MACE-MPA-0 (machine-learned potential) predicts that AuSnSr in P6_3/mmc, hexagonal has a unit cell volume (Z = 2) of 170.6 Å³.
DFT-HSE06 predicts that Rb4RuO4 in C2/m has a unit cell volume (18 atoms) of 389.7 Å³ and a volume per atom of 21.65 Å³.
optB86b-vdW gives Ru2NiPtSi2 in P4/mmm a unit cell volume of 77.25 Å³, a number of formula units Z of 1 and a volume per atom of 12.88 Å³.
DFT-r2SCAN gives CoFeSiTi in F-43m, cubic a unit cell volume (16 atoms) of 185.4 Å³.
DFT-PBEsol gives ordered ZrIn0.5Al0.25Ga0.25 in P4/mmm, tetragonal a unit cell volume of 158.9 Å³ and a number of atoms in the cell of 8.
DFT-PBE gives Co2PdPt in C2/m, monoclinic a unit cell volume (Z = 2) of 108.7 Å³.
rVV10 predicts that B1 lanthanum mononitride has a unit cell volume of 152.6 Å³, a number of atoms in the cell of 8 and a volume per atom of 19.07 Å³.
r2SCAN+rVV10 predicts that F4GaTl in Cmcm, orthorhombic has a unit cell volume of 684.5 Å³, a number of formula units Z of 8 and a volume per atom of 14.26 Å³.
PET-OMAD-S (machine-learned potential) predicts that PbS3Se2Zn4 in I4mm, tetragonal has a unit cell volume of 401.1 Å³, a number of atoms in the cell of 20 and a volume per atom of 20.06 Å³.
MACE-MPA-0 (machine-learned potential) predicts that ordered Hf0.5Ti0.5O2 in P2_12_12, orthorhombic has a unit cell volume of 137.9 Å³ and a number of atoms in the cell of 12.
DFT-HSE06 gives ordered Cs0.5Rb0.5HCl2 in I422, tetragonal a unit cell volume of 470.9 Å³, a number of atoms in the cell of 16 and a volume per atom of 29.43 Å³.
r2SCAN+rVV10 predicts that C6H6N4S2 in P2_1/c, monoclinic has a unit cell volume of 373.3 Å³, a number of formula units Z of 2 and a volume per atom of 10.37 Å³.
SevenNet-0 (machine-learned potential) gives Ca2MgRh2 in Immm (remark: doubtful: it relaxed to a cell whose proportions differ from the given one's by over 8%) a unit cell volume of 219.3 Å³, a number of formula units Z of 2 and a volume per atom of 21.93 Å³.
rVV10 gives WHfS4 in C2/m a unit cell volume of 244.2 Å³ and a number of formula units Z of 2.
DFT-PBE predicts that Au in Fm-3m has a unit cell volume (4 atoms) of 71.78 Å³.
DFT-PBEsol gives Hf3Nb in Cmcm a unit cell volume (16 atoms) of 327.8 Å³.
DFT-r2SCAN gives GaGe2Li4Ni3 in R3m, rhombohedral a unit cell volume (hexagonal axes, 30 atoms) of 371.1 Å³.
PBE+D3(BJ) gives HfS4Sn in P3m1, trigonal a unit cell volume (6 atoms) of 133.4 Å³.
r2SCANh predicts that YAlO3 in Pbcm has a unit cell volume of 402.4 Å³ and a number of atoms in the cell of 40.
r2SCAN+rVV10 gives C15H18N4 in P-1, triclinic a unit cell volume (Z = 2) of 637.1 Å³.
DFT-HSE06 predicts that zinc-blende mercuric sulfide has a unit cell volume (Z = 4) of 208.1 Å³.
optB88-vdW gives GeSiSnSr2 in Pm, monoclinic a unit cell volume (Z = 1) of 143.3 Å³ and a volume per atom of 28.65 Å³.
DFT-r2SCAN predicts that AlNbRh2 in Fm-3m, cubic has a unit cell volume of 238.6 Å³ and a number of formula units Z of 4.
r2SCAN+D3(BJ) gives NiO4Pt in C2/m, monoclinic a unit cell volume of 128.5 Å³ and a number of formula units Z of 2.